Simulation summary

| Crystal | Space group | Method | Result |
|---|---|---|---|
| trigonal AlGa$_{6}$Y$_{2}$ | P-3m1 | r²SCAN | interband contribution to ε$_{2}$ at 0.5 eV 95; interband contribution to ε$_{2}$ at 0.75 eV 77; interband contribution to ε$_{2}$ at 1 eV 51; interband contribution to ε$_{2}$ at 1.25 eV 44; interband contribution to ε$_{2}$ at 1.5 eV 35; interband contribution to ε$_{2}$ at 2 eV 29 |
| Sc3CuGa2 | P4/mmm | r²SCAN | interband contribution to ε$_{2}$ at 0.5 eV 35; interband contribution to ε$_{2}$ at 0.75 eV 23; interband contribution to ε$_{2}$ at 1 eV 21; interband contribution to ε$_{2}$ at 1.25 eV 26; interband contribution to ε$_{2}$ at 1.5 eV 26; interband contribution to ε$_{2}$ at 2 eV 23 |
| monoclinic La$_{4}$SiAsSe$_{2}$ | P2/m | r²SCAN+rVV10 | interband contribution to ε$_{2}$ at 0.5 eV 1.0; interband contribution to ε$_{2}$ at 0.75 eV 0.86; interband contribution to ε$_{2}$ at 1 eV 2.4; interband contribution to ε$_{2}$ at 1.25 eV 6.3; interband contribution to ε$_{2}$ at 1.5 eV 7.1; interband contribution to ε$_{2}$ at 2 eV 5.5 |
| tetragonal ordered Zr$_{2}$Ga$_{2.5}$Al$_{0.5}$ | P4/m | r²SCAN | interband contribution to ε$_{2}$ at 0.5 eV 57; interband contribution to ε$_{2}$ at 0.75 eV 41; interband contribution to ε$_{2}$ at 1 eV 29; interband contribution to ε$_{2}$ at 1.25 eV 24; interband contribution to ε$_{2}$ at 1.5 eV 25; interband contribution to ε$_{2}$ at 2 eV 21 |
| cubic AlCrV$_{6}$ | Pm-3 | r²SCAN | interband contribution to ε$_{2}$ at 3 eV 21; interband contribution to ε$_{2}$ at 5 eV 9.7 |
| tetragonal Sn$_{4}$Al$_{3}$MgBa$_{2}$ | P-4m2 | r²SCAN | interband contribution to ε$_{2}$ at 0.5 eV 22; interband contribution to ε$_{2}$ at 0.75 eV 22; interband contribution to ε$_{2}$ at 1 eV 15; interband contribution to ε$_{2}$ at 1.25 eV 14; interband contribution to ε$_{2}$ at 1.5 eV 15; interband contribution to ε$_{2}$ at 2 eV 24 |
| tetragonal Ni$_{7}$SbAs$_{2}$ | I4/mmm | r²SCAN | interband contribution to ε$_{2}$ at 3 eV 9.2; interband contribution to ε$_{2}$ at 5 eV 7.0 |
| rhombohedral Mg$_{17}$Sr$_{2}$ | R-3m | r²SCAN | interband contribution to ε$_{2}$ at 0.5 eV 112; interband contribution to ε$_{2}$ at 0.75 eV 58; interband contribution to ε$_{2}$ at 1 eV 52; interband contribution to ε$_{2}$ at 1.25 eV 45; interband contribution to ε$_{2}$ at 1.5 eV 33; interband contribution to ε$_{2}$ at 2 eV 15 |
| cubic Bi$_{3}$Pd | Im-3 | r²SCAN+rVV10 | interband contribution to ε$_{2}$ at 0.5 eV 85; interband contribution to ε$_{2}$ at 0.75 eV 65; interband contribution to ε$_{2}$ at 1 eV 48; interband contribution to ε$_{2}$ at 1.25 eV 38; interband contribution to ε$_{2}$ at 1.5 eV 34; interband contribution to ε$_{2}$ at 2 eV 20 |
| tetragonal PuAc$_{2}$N$_{4}$ | I4/mmm | r²SCAN | interband contribution to ε$_{2}$ at 3 eV 5.9; interband contribution to ε$_{2}$ at 5 eV 11 |
| B2 HfRu | Pm-3m | r²SCAN | interband contribution to ε$_{2}$ at 3 eV 17; interband contribution to ε$_{2}$ at 5 eV 14 |
| orthorhombic Al$_{6}$ZnAg | Amm2 | r²SCAN | interband contribution to ε$_{2}$ at 3 eV 9.8; interband contribution to ε$_{2}$ at 5 eV 2.0 |